DFT-r2SCAN predicts that Sc5IrZn4 (space group P4/mmm) has a bandwidth of hyperbolic dispersion of 0.00 eV and an average interband ε₂ between 800 and 2500 nm of 11.
DFT-r2SCAN gives monoclinic La$_{5}$Ga$_{5}$Al$_{2}$ (space group C2/m, #12) a bandwidth of hyperbolic dispersion of 0.00 eV and an average interband ε₂ between 800 and 2500 nm of 33.
DFT-r2SCAN predicts that tetragonal Ca$_{2}$LaAu$_{3}$ (space group P4/mmm, #123) has a bandwidth of hyperbolic dispersion of 0.00 eV and an average interband ε₂ between 800 and 2500 nm of 29.
DFT-r2SCAN predicts that trigonal CeYCu$_{2}$Si$_{2}$ (space group P$\bar{3}$m1, #164) has a bandwidth of hyperbolic dispersion of 0.00 eV and an average interband ε₂ between 800 and 2500 nm of 29.
DFT-r2SCAN predicts that tetragonal Hf$_{4}$Pd (space group I4/mmm, #139) has a bandwidth of hyperbolic dispersion of 0.00 eV and an average interband ε₂ between 800 and 2500 nm of 45.
DFT-r2SCAN predicts that orthorhombic Ca$_{3}$Pd$_{3}$In (space group Cmcm, #63) has a bandwidth of hyperbolic dispersion of 0.00 eV and an average interband ε₂ between 800 and 2500 nm of 39.
DFT-r2SCAN predicts that tetragonal Mg$_{3}$Ag$_{12}$Zn (space group P4/mmm, #123) has a bandwidth of hyperbolic dispersion of 0.00 eV and an average interband ε₂ between 800 and 2500 nm of 5.9.
DFT-r2SCAN gives Ca2Cu3ZnAl4 (space group P-4m2) a bandwidth of hyperbolic dispersion of 0.00 eV and an average interband ε₂ between 800 and 2500 nm of 29.
DFT-r2SCAN predicts that Ag4Ga3Al (space group C2/m) has a bandwidth of hyperbolic dispersion of 0.00 eV and an average interband ε₂ between 800 and 2500 nm of 49.
DFT-r2SCAN gives hexagonal Nb$_{2}$PtZn$_{3}$ (space group P6$_{3}$/mmc, #194) a bandwidth of hyperbolic dispersion of 0.00 eV and an average interband ε₂ between 800 and 2500 nm of 50.
DFT-r2SCAN gives orthorhombic SrIrIn$_{4}$ (space group Cmcm, #63) a bandwidth of hyperbolic dispersion of 0.00 eV and an average interband ε₂ between 800 and 2500 nm of 47.
DFT-r2SCAN gives orthorhombic Ag$_{5}$ZnAl$_{6}$ (space group Cmmm, #65) a bandwidth of hyperbolic dispersion of 0.00 eV and an average interband ε₂ between 800 and 2500 nm of 53.
DFT-r2SCAN predicts that BaIrO3 (space group C2/c) has a bandwidth of hyperbolic dispersion of 0.00 eV and an average interband ε₂ between 800 and 2500 nm of 6.9.
DFT-r2SCAN gives hexagonal YbPtSn (space group P$\bar{6}$2m, #189) a bandwidth of hyperbolic dispersion of 0.00 eV and an average interband ε₂ between 800 and 2500 nm of 31.
DFT-r2SCAN gives hexagonal Ca$_{2}$MgIr$_{3}$ (space group P6$_{3}$/mmc, #194) a bandwidth of hyperbolic dispersion of 0.00 eV and an average interband ε₂ between 800 and 2500 nm of 41.
DFT-r2SCAN gives orthorhombic YSc$_{2}$Ni (space group Immm, #71) a bandwidth of hyperbolic dispersion of 0.00 eV and an average interband ε₂ between 800 and 2500 nm of 28.
DFT-r2SCAN gives MgZnAl (space group Pnma) a bandwidth of hyperbolic dispersion of 0.00 eV and an average interband ε₂ between 800 and 2500 nm of 60.
DFT-r2SCAN predicts that tetragonal Y$_{2}$Pd$_{5}$Sn$_{2}$ (space group P4/mmm, #123) has a bandwidth of hyperbolic dispersion of 0.00 eV and an average interband ε₂ between 800 and 2500 nm of 34.
DFT-r2SCAN predicts that tetragonal Rh$_{2}$AgGa$_{2}$ (space group P4/mbm, #127) has a bandwidth of hyperbolic dispersion of 0.00 eV and an average interband ε₂ between 800 and 2500 nm of 33.
DFT-r2SCAN predicts that monoclinic Zn$_{5}$Ga$_{6}$Al (space group C2/m, #12) has a bandwidth of hyperbolic dispersion of 0.00 eV and an average interband ε₂ between 800 and 2500 nm of 37.
DFT-r2SCAN gives Hf2Ga5 (space group P4/mbm) a bandwidth of hyperbolic dispersion of 0.00 eV and an average interband ε₂ between 800 and 2500 nm of 42.
DFT-r2SCAN predicts that orthorhombic ZrTa$_{2}$Ga (space group Cmcm, #63) has a bandwidth of hyperbolic dispersion of 0.00 eV and an average interband ε₂ between 800 and 2500 nm of 37.
DFT-r2SCAN predicts that orthorhombic Ni$_{3}$Sn (space group Pmmn, #59) has a bandwidth of hyperbolic dispersion of 0.00 eV and an average interband ε₂ between 800 and 2500 nm of 37.
DFT-r2SCAN predicts that monoclinic ScZrAg (space group C2/m, #12) has a bandwidth of hyperbolic dispersion of 0.00 eV and an average interband ε₂ between 800 and 2500 nm of 43.